Crystal  Space group  Functional  Remark  Result
tetragonal Cs4Zn3CrO8  No. 81  r2SCAN  -  unit cell volume (16 atoms) 302.6 Å³; volume per atom 18.91 Å³
CaO6Br2  C2/c  SevenNet-0 (machine-learned potential)  -  unit-cell volume (36 atoms) 573.6 Å³; volume per atom 15.93 Å³
hexagonal WMoCo6  No. 187  PBEsol  -  cell volume 89.35 Å³; number of formula units Z 1; volume per atom 11.17 Å³
monoclinic TlCdVCl6  No. 15  r²SCAN+U+rVV10  -  conventional cell volume (Z = 4) 1002 Å³; volume per atom 27.82 Å³
tetragonal Au3Cu  No. 139  EAM (force field)  -  unit cell volume (Z = 2) 122.5 Å³
tetragonal YCdCu  No. 107  PET-OMAD-S (machine-learned potential)  -  cell volume (Z = 2) 120.0 Å³
rhombohedral Cu3Zn2O5  No. 166  PBEsol  -  volume of the unit cell (hexagonal axes) 281.4 Å³; number of formula units Z 3; volume per atom 9.381 Å³
A15 V3Ir  -  r2SCAN  -  cell volume (8 atoms) 107.6 Å³
hcp Fe  P63/mmc  EAM (force field)  not the ground state  conventional cell volume (2 atoms) 23.89 Å³; volume per atom 11.94 Å³
trigonal Ag2PdCl6  No. 162  r2SCAN  -  volume of the conventional unit cell 197.6 Å³; number of atoms in the cell 9
monoclinic Tl2ReCl2F4  No. 12  r²SCAN+rVV10  -  volume of the conventional unit cell 353.2 Å³; number of atoms in the cell 18
tetragonal Mg4RhCu  No. 97  HSEsol  -  unit cell volume (Z = 2) 213.0 Å³